First-principles data

Crystal, Symmetry, Case, Functional, Remark, Result
As4 Hg2 Si1 Sn1, I-4, -, PBEsol+D3(BJ), -, heat of formation 0.0 eV per atom
Bi1 Ca1 Cl6 Cs1, P312, -, r2SCAN+rVV10 shifted to the HSE06 gap, -, refractive index in the long-wavelength limit 1.74; electronic contribution to the dielectric constant 3.02; index of refraction at 589 nm 1.78; static electronic birefringence 0.012; birefringence value (Δn) at λ = 589 nm 0.014; Abbe number Vd 25
Sc2ZrCu3Al3, Amm2, -, r²SCAN, -, heat of formation -0.5 eV per atom
LiGaSi2O6 clinopyroxene, C2/c, -, HSE, -, calculated direct band gap 6.67 eV; calculated energy gap including spin-orbit interaction 6.53 eV
Cr4 Cu1 In1 Se8, F-43m, "neutral vacancy on the copper sublattice, Cu-rich", r²SCAN, -, unrelaxed formation energy E_f 0.83 eV; net moment change -1 Bohr magnetons
Li6 S2 Se1(101), I4/mmm, 4.0 Å film, PET-OMat-S (machine-learned potential), -, surface formation energy 0.4 J/m²
Fmmm Cs2P3(111) on P6322 BaAl2O4(0001), -, -, r2SCAN+rVV10 with HSE06 band edges, -, valence-band offset (film minus the substrate) 3.38 eV; conduction-band offset (film minus the substrate) -0.87 eV
Ta2O5, Cm, -, r²SCAN, -, NLO coefficient d_powder 1.80 pm/V; maximum second-order NLO coefficient d for co-polarized fundamental and SH waves 2.75 pm/V; Miller coefficient 0.032 pm/V
Zn2TiO4, P4322, interstitial H, r2SCAN with HSE06 band edges, -, (+/0) donor level above the valence band 3.57 eV; donor ionization energy (+/0) 0.59 eV
Pr1 Tl1, Pm-3m, -, r²SCAN, "metallic, and in good metals electrons carry most of the heat", "κe (Wiedemann–Franz, 300 K) 19 W/(m K); bulk/shear modulus ratio 3.07; compressional wave velocity 2.91 km/s; transverse elastic wave velocity vt 1.39 km/s; Debye-averaged speed of sound 1.56 km/s; Debye temperature (ΘD) 149 K; glass limit of κ_lat 0.33 W/(m K)"
Mn2 Na3 S6 Ti1, C2/m, -, r²SCAN, -, magnetization M 0.0 Bohr magnetons per atom
ZrTe2, C2/m, -, r2SCAN+rVV10, -, stiffness matrix element C11 77.9 GPa; stiffness matrix element C12 40.4 GPa; stiffness matrix element C13 39.7 GPa; stiffness matrix element C22 129 GPa; stiffness matrix element C23 51.4 GPa; stiffness matrix element C33 140 GPa
Ge1 In2 Se1, I-42d, -, GW (G0W0@HSE06), -, calculated direct band gap 0.57 eV; quasiparticle weight at the valence band maximum 0.74; quasiparticle weight at the conduction band minimum 0.76; calculated energy gap including spin-orbit interaction 0.49 eV; calculated smallest direct gap including spin–orbit coupling (SOC) 0.49 eV
Zr6ZnGa, Pm-3, -, r²SCAN, -, Ga 4p electron count per atom (filled states) 2.5; centroid of the occupied Ga 4p PDOS (EF = 0) -2.36 eV
Sc4Co, I41/amd, -, r²SCAN, -, color coordinate L* 76; CIE a* 0.00; b* (CIELAB color) 1; metric chroma C*ab 1
Mo1 Rh4, I4/m, -, r²SCAN, -, ρλ figure of merit along the worst transport axis 7.26 ×10⁻¹⁶ Ω m²